HfW electrode on ZrO$_{2}$ by r²SCAN (remark: a learned potential made the glass) → vacuum WF of the gate electrode with the dielectric removed 3.555 eV, W$_{sep}$ (unrelaxed) 4.083 J/m^2
Ni$_{3}$La electrode on ZrO$_{2}$ by r²SCAN (remark: a learned potential made the glass) → vacuum WF of the gate electrode with the dielectric removed 2.79 eV, W$_{sep}$ (unrelaxed) 2.43 J/m^2
crystalline Pt$_{3}$Al electrode on ZrO$_{2}$, with 7 interfacial O atoms per nm² by r²SCAN (remark: a learned potential made the glass) → vacuum WF of the gate electrode with the dielectric removed 5.792 eV, W$_{sep}$ (unrelaxed) 3.178 J/m^2
crystalline Ti electrode on HfO$_{2}$, with 2 interfacial O atoms per nm² by r²SCAN (remark: a learned potential made the glass) → vacuum WF of the gate electrode with the dielectric removed 4.049 eV, W$_{sep}$ (unrelaxed) 4.645 J/m^2
AuPt electrode on HfSiO$_{4}$ by r²SCAN (remark: a learned potential made the glass) → vacuum WF of the gate electrode with the dielectric removed 5.23 eV, W$_{sep}$ (unrelaxed) 0.457 J/m^2
crystalline AlTi electrode on ZrO$_{2}$, with 4.5 interfacial O atoms per nm² by r²SCAN (remark: a learned potential made the glass) → vacuum WF of the gate electrode with the dielectric removed 4.316 eV, W$_{sep}$ (unrelaxed) 3.199 J/m^2
crystalline Pt electrode on ZrO$_{2}$, with 7 interfacial O atoms per nm² by r²SCAN (remark: a learned potential made the glass) → vacuum WF of the gate electrode with the dielectric removed 6.870 eV, W$_{sep}$ (unrelaxed) 1.498 J/m^2
largely disordered Re3Y on amorphous HfO2 with 2 O/nm² between them by r²SCAN (remark: a learned potential made the glass) → vacuum WF of the gate electrode with the dielectric removed 3.262 eV, W$_{sep}$ (unrelaxed) 3.826 J/m^2